First-principles data

Sr<sub>4</sub>Zn (I4/m)
functional: r2SCAN
unit cell volume (10 atoms): 446.3 Å³
volume per atom: 44.63 Å³

Fe<sub>3</sub>Mn<sub>2</sub>O<sub>8</sub>V (C2/m)
functional: r2SCAN+U
unit cell volume: 306.9 Å³
number of atoms in the cell: 28
volume per atom: 10.96 Å³

AgCu<sub>2</sub>Ni (I-4m2)
functional: PBEsol
unit cell volume (Z = 2): 99.26 Å³

zirconium orthogermanate (ZrGeO<sub>4</sub>) (Cmmm)
functional: PBEsol
unit cell volume: 133.2 Å³
number of formula units Z: 2

Ca<sub>3</sub>O<sub>6</sub>Se (R-3)
functional: r2SCAN
unit cell volume (hexagonal axes, Z = 3): 367.7 Å³

BRe (P-6m2)
functional: r2SCAN
unit cell volume (2 atoms): 21.14 Å³

Heusler Co<sub>2</sub>FeSi
functional: PET-OMat-S (machine-learned potential)
unit cell volume: 177.4 Å³
number of atoms in the cell: 16

Al<sub>8</sub>Bi<sub>3</sub>P<sub>5</sub> (Pm)
functional: MACE-MPA-0 (machine-learned potential)
unit cell volume (16 atoms): 390.1 Å³
volume per atom: 24.38 Å³

Cl<sub>2</sub>O<sub>3</sub>S<sub>2</sub>Sn (P3<sub>1</sub>21)
functional: LDA
remark: doubtful: it relaxed to a cell whose proportions differ from the given one's by over 8%
unit cell volume: 412.8 Å³
number of atoms in the cell: 24

BaCaGa (P4/nmm)
functional: PBEsol
unit cell volume: 209.2 Å³
number of formula units Z: 2
volume per atom: 34.87 Å³

Au<sub>2</sub>In<sub>2</sub>Sb (P-3m1)
functional: PET-OMAD-S (machine-learned potential)
unit cell volume: 117.0 Å³
number of formula units Z: 1

indium triphosphide (InP<sub>3</sub>) (R-3m)
functional: r2SCAN
unit cell volume (hexagonal axes): 489.4 Å³
number of formula units Z: 6

Fe<sub>3</sub>Ni<sub>3</sub>Pt (I4mm)
functional: PBEsol
unit cell volume: 162.2 Å³
number of atoms in the cell: 14
volume per atom: 11.59 Å³

Ir<sub>2</sub>Mo<sub>3</sub> (P4/mmm)
functional: PET-OMAD-S (machine-learned potential)
unit cell volume (Z = 2): 147.8 Å³

KLiO<sub>6</sub>Ta<sub>2</sub> (R32)
functional: PBE
unit cell volume (hexagonal axes): 371.2 Å³
number of formula units Z: 3

FLuO<sub>3</sub>Se (P2<sub>1</sub>/m)
functional: PBEsol
unit cell volume: 189.7 Å³
number of formula units Z: 2